First-principles data

Compound  Space group  System  Theory  Remark  Result
rhombohedral BiTe2Tl  R-3m  Te_{Tl}  r2SCAN+rVV10 with HSE06 band edges  further charges may be stable  donor level (0/+) above Ev 0.67 eV; donor level (0/+) below Ec 0.00 eV
orthorhombic Ba2BiO5Sc  Cmc21  -  r2SCAN  -  density ρ 6.61 g/cm³
tetragonal Ge2LaMnPd  I-4m2  -1% isotropic strain within the (110) plane  PBEsol  -  net magnetization 0.73 μB per atom
NiPdBi2  P-3m1  -  r2SCAN  -  DOS at EF with SOC 0.61 per eV per atom
tetragonal CuGa5Ti4 (110) surface  P4/m  4.4-Å-thick slab  r2SCAN  -  electron work function 3.80 eV
Fm-3m NaCl(110) on C2/m MgV2O6(001)  -  -  r2SCAN+rVV10  -  work of separation 0.471 J m⁻²; shortest interatomic distance across the interface 2.27 Å; interfacial dipole energy -0.576 eV
orthorhombic BrI2K2Na  Immm  -  HSE12  -  computed direct band gap 5.241 eV
cubic GaRhRuTi (100) surface  F-43m  terminated by RuRh over TiGa  r2SCAN  -  electron work function 4.00 eV